DFT results

Calculations on LiCrGe2O6 in C2/c with r2SCAN+U yield a volume of the conventional unit cell of 423.2 Å³, a number of formula units Z of 4 and a volume per atom of 10.58 Å³.

With r2SCAN, we obtain for PtCoNi2B4 in Pm a conventional cell volume (8 atoms) of 68.88 Å³ and a volume per atom of 8.610 Å³.

Calculations on BaRu2Si2 in P6222 with r2SCAN yield a unit cell volume (15 atoms) of 304.1 Å³ and a volume per atom of 20.27 Å³.

With r2SCAN, we obtain for ScTaBC in Cmcm, no. 63 a unit cell volume of 196.5 Å³ and a number of formula units Z of 4.

Calculations on MnAl6Ge2 in P-62m with LDA yield a unit cell volume of 138.3 Å³ and a number of atoms in the cell of 9.

Calculations on GeSc2Se2Te2 in I-4m2, no. 119 with PET-OMAD-S (machine-learned potential) yield a unit cell volume (14 atoms) of 357.8 Å³.

Calculations on molybdomenite (lead(II) selenite) with PBEsol yield a conventional cell volume of 156.2 Å³ and a number of formula units Z of 2.

With r2SCAN+rVV10, we obtain for tantalum(V) oxide in C2/m, no. 12 a unit-cell volume of 192.4 Å³, a number of formula units Z of 2 and a volume per atom of 13.74 Å³.

Calculations on Ac4SbBr5 in C2/m, no. 12 with r2SCAN+rVV10 yield a conventional cell volume of 750.8 Å³ and a number of atoms in the cell of 20.

Calculations on LaLuGe2Cl14 in P3, no. 143 with HSEsol yield a volume of the conventional unit cell of 688.9 Å³ and a number of atoms in the cell of 18.

Calculations on ZrIBr in Cm with r2SCAN yield a unit-cell volume (Z = 4) of 354.7 Å³ and a volume per atom of 29.56 Å³.

Calculations on Ga5SbP2As4 in R3, no. 146 with MACE-MPA-0 (machine-learned potential) yield a unit cell volume (hexagonal axes) of 855.2 Å³, a number of formula units Z of 3 and a volume per atom of 23.76 Å³.

Calculations on Cd5Hg2Se2Te5 in R3m, no. 160 with r2SCAN yield a cell volume (hexagonal axes, 42 atoms) of 1408 Å³ and a volume per atom of 33.52 Å³.

Calculations on magnesium germanium nitride in P3m1, no. 156 with PBE yield a cell volume V of 49.25 Å³ and a number of atoms in the cell of 4.

Calculations on KCrCl3 in Pbam with r2SCAN+U yield a unit cell volume of 246.1 Å³ and a number of formula units Z of 2.

With PW91, we obtain for ordered SnS0.5Se0.5 in C2/m, no. 12 a conventional cell volume (16 atoms) of 429.5 Å³.

With r2SCAN, we obtain for Ti2TaW6 in C2/m, no. 12 a unit cell volume (18 atoms) of 289.4 Å³.

Calculations on BST 50/50 in P4mm, no. 99 with r2SCAN yield a cell volume (10 atoms) of 124.3 Å³.

Calculations on Cs2BaTe2 in P-3m1, no. 164 with r2SCAN yield a conventional cell volume of 254.2 Å³, a number of atoms in the cell of 5 and a volume per atom of 50.84 Å³.

Calculations on Mg2PBr in P-6m2, no. 187 with PBEsol yield a volume of the conventional unit cell of 96.98 Å³ and a number of atoms in the cell of 4.

With PBEsol, we obtain for CsInF2Cl2 in P4/mmm, no. 123 a unit cell volume of 150.3 Å³, a number of formula units Z of 1 and a volume per atom of 25.04 Å³.

Calculations on In5SnBiSb2Te in P1, no. 1 with MACE-MPA-0+D3(BJ) (machine-learned potential) yield a cell volume V (Z = 1) of 357.2 Å³.

Calculations on SrCu2S2 in I4/mmm with PBEsol+D3 yield a conventional cell volume of 168.4 Å³ and a number of atoms in the cell of 10.

With r2SCAN, we obtain for indium(II) selenide in I4/mcm, no. 140 a unit cell volume (Z = 8) of 453.1 Å³.